First-principles data

According to DFT (r2SCAN), RbCr3S5 (#12) has an isochoric heat capacity (50 K) of 37.8 J/(mol K), an isochoric heat capacity (100 K) of 102.6 J/(mol K), an isochoric heat capacity (200 K) of 175.5 J/(mol K), an isochoric heat capacity (298 K) of 199.8 J/(mol K), an isochoric heat capacity (600 K) of 217.8 J/(mol K) and an isochoric heat capacity (1000 K) of 222.3 J/(mol K).
According to DFT (r2SCAN), CuAl2O4 (Cm) has an isochoric heat capacity (50 K) of 9.1 J/(mol K), an isochoric heat capacity (100 K) of 33.6 J/(mol K), an isochoric heat capacity (200 K) of 87.5 J/(mol K), an isochoric heat capacity (298 K) of 121.8 J/(mol K), an isochoric heat capacity (600 K) of 158.2 J/(mol K) and an isochoric heat capacity (1000 K) of 168.0 J/(mol K). When CuAl2O4 (Fd-3m) is measured, the heat capacity is 127.09 J/(mol K) (298 K).
According to DFT (r2SCAN), SrRhTeO6 (P312) has an isochoric heat capacity (50 K) of 27.9 J/(mol K), an isochoric heat capacity (100 K) of 69.3 J/(mol K), an isochoric heat capacity (200 K) of 130.5 J/(mol K), an isochoric heat capacity (298 K) of 167.4 J/(mol K), an isochoric heat capacity (600 K) of 206.1 J/(mol K) and an isochoric heat capacity (1000 K) of 217.8 J/(mol K).
At the DFT (r2SCAN) level, CuIn4SnS8 (#160) shows an isochoric heat capacity (50 K) of 102 J/(mol K), an isochoric heat capacity (100 K) of 209 J/(mol K), an isochoric heat capacity (200 K) of 298 J/(mol K), an isochoric heat capacity (298 K) of 325 J/(mol K), an isochoric heat capacity (600 K) of 343 J/(mol K) and an isochoric heat capacity (1000 K) of 347 J/(mol K).
At the DFT (r2SCAN) level, Ag2CrO4 (#62) shows an isochoric heat capacity (50 K) of 51.8 J/(mol K), an isochoric heat capacity (100 K) of 85.4 J/(mol K), an isochoric heat capacity (200 K) of 120.4 J/(mol K), an isochoric heat capacity (298 K) of 138.6 J/(mol K), an isochoric heat capacity (600 K) of 161.7 J/(mol K) and an isochoric heat capacity (1000 K) of 169.4 J/(mol K). As measured, it has a heat capacity of 142.3 J/(mol K) (single crystal, 298 K).
According to r2SCAN+rVV10, BaYSe2F (P4/mmm) has an isochoric heat capacity (50 K) of 58.0 J/(mol K), an isochoric heat capacity (100 K) of 91.0 J/(mol K), an isochoric heat capacity (200 K) of 111.5 J/(mol K), an isochoric heat capacity (298 K) of 118.0 J/(mol K), an isochoric heat capacity (600 K) of 123.0 J/(mol K) and an isochoric heat capacity (1000 K) of 124.0 J/(mol K).
According to DFT (r2SCAN), spinel NiRh2S4 has an isochoric heat capacity (50 K) of 25.9 J/(mol K), an isochoric heat capacity (100 K) of 77.0 J/(mol K), an isochoric heat capacity (200 K) of 135.1 J/(mol K), an isochoric heat capacity (298 K) of 154.7 J/(mol K), an isochoric heat capacity (600 K) of 169.4 J/(mol K) and an isochoric heat capacity (1000 K) of 172.9 J/(mol K).
According to r2SCAN+rVV10, Nd3AgSiSe7 (#173) has an isochoric heat capacity (50 K) of 115 J/(mol K), an isochoric heat capacity (100 K) of 210 J/(mol K), an isochoric heat capacity (200 K) of 266 J/(mol K), an isochoric heat capacity (298 K) of 283 J/(mol K), an isochoric heat capacity (600 K) of 295 J/(mol K) and an isochoric heat capacity (1000 K) of 298 J/(mol K).